Computed values

Calculations on I-4 Hg2GeSe4(001) on F-43m ZnSe(100) with r2SCAN+rVV10 with HSE06 band edges yield a valence band offset (Hg2GeSe4 relative to ZnSe) of -0.528 eV and a conduction band offset (Hg2GeSe4 relative to ZnSe) of -1.75 eV. With r2SCAN shifted to the HSE06 gap, we obtain for PbHfGe2O7 (space group C2) a long-wavelength refractive index of 1.95, an optical dielectric constant of 3.79, a refractive index at a wavelength of 589 nm of 1.99, a long-wavelength birefringence of 0.064, a refractive-index anisotropy at 589 nm of 0.068 and an Abbe number (νd) of 34. With PBEsol, we obtain for ZnHg5Se4Te2 (space group P3m1) a lowest q = 0 optical phonon frequency ν_opt (minus sign if imaginary) of 14.88 1/cm. With r²SCAN, we obtain for rhombohedral YMgPd4Ga2 (space group No. 166) a Ga-site Vzz of 5.73 ×10²¹ V/m², a ηQ(Ga) of 0.00, a magnitude of e²qQ/h at the Ga site of 23.7 MHz and a highest Ga NQR frequency of 11.8 MHz.